DFT results

* Co6BeSi12 (space group Cm): r2SCAN+DMFT at 600 K with a fixed double counting, paramagnetic paramagnet's gap by DMFT 0.0 eV, mass enhancement by DMFT 1.19, electronic heat capacity coefficient γ by DMFT, per formula unit 14.3 mJ/(mol K²), largest instantaneous local moment along one axis by DMFT 1.29 μB, paramagnet's largest lasting local moment along one axis by DMFT 0.18 μB
* Na3Y3NpSe8 (space group R-3m): HSE theoretical band gap 2.42 eV
* HfZrO4 (space group Pc), Ga on Hf's site next to Y on Hf's site, an ordered alloy: r²SCAN (remark: the host may rearrange around Ga_Hf–Y_Hf(+1); the host may rearrange around Ga_Hf–Y_Hf(0)) transition level above valence band (+1/0) 0.24 eV
* Li3Tl3ZnBr8 (space group R-3m): r2SCAN+rVV10 shifted to the HSE06 gap onset of direct absorption at 1 per μm 3.94 eV, theoretical onset above band gap 1.32 eV, onset of direct absorption at 10 per μm 4.23 eV, direct absorption at 589 nm 0.00 per μm, efficiency of an ideal solar cell 0.5 μm thick by direct absorption 0.1 %
* La2PrNdO4Se3 (space group Amm2): HSE (remark: 4f levels left out) theoretical least direct gap 2.34 eV
* HfSiSe (space group P4/nmm), holes: r2SCAN + spin-orbit coupling (remark: The undoped crystal's own electrons and holes change the coefficient by 10 μV/K or more up to 10²¹ per cm³ at 300 K, up to 10²¹ at 600 K and up to 10²¹ at 900 K, and the second set's often at heavier doping and lower temperature too. Those values, of which some even have their sign reversed, hang on the overlap, and on giving electrons and holes the same relaxation time. r2SCAN can close a real gap. HSE06 gives these bands no gap) highest power factor over relaxation time (900 K) 3.8 ×10¹⁰ W/(m K² s)
* NaZnF4 (space group P21/c): r2SCAN + spin-orbit coupling spin magnetisation 0.15 T
* MoMn2GeN (space group P4/mmm): r²SCAN mean interband ε2 from 800 to 2500 nm 35
* Zn4S3Te (space group R3m), -4.5% uniaxial strain along [0001]: GGA-PBEsol (remark: without LO-TO splitting) highest zone-center phonon frequency 349 cm-1
* RbZnInCl6 (space group P-31c): r2SCAN+rVV10 electrons per atom (filled shells, In 5p) 1.4, electrons per atom (filled shells, Cl 3p) 5.6, band centre from the valence band top (filled shells, Cl 3p) -1.21 eV
* Ca4TiN4 (space group P-1), at 600 K: r²SCAN lattice thermal conductivity 2.6 W/(m K), isotopically pure lattice thermal conductivity 2.6 W/(m K), lattice thermal conductivity in 100 nm grains 2.3 W/(m K), lattice thermal diffusivity 1.1 mm²/s, isochoric heat capacity 2.49 MJ/(m³ K), heat capacity weighted anharmonic linewidth percent of frequency 4.4
* Cs2Rb2PtO4 (space group C2/m): r2SCAN shifted to the HSE06 gap refractive index at 589 nm (at 33° from a) 1.66, refractive index at 589 nm (at 56° from c) 2.19, refractive index at 589 nm (at 22° from b) 2.25
* Fr2RbScF6 (space group Fm-3m): HSE theoretical least direct gap 8.41 eV
* TiNiSi4 (space group P4/mmm), -1.6% biaxial strain in the (100) plane: SCAN+rVV10 density of states within about 0.2 eV of the Fermi level 0.341 states/eV per atom, energy relative to the unstrained cell 6.776 meV/atom, mean in-plane stress, positive in tension -5.147 GPa
* HfCoCuGa (space group F-43m): r²SCAN Curie Weiss temperature -269 K, magnon bandwidth 146 meV
* AcGaIO6 (space group P312): r²SCAN net spin moment (with spin-orbit coupling) 0.98 μB per formula unit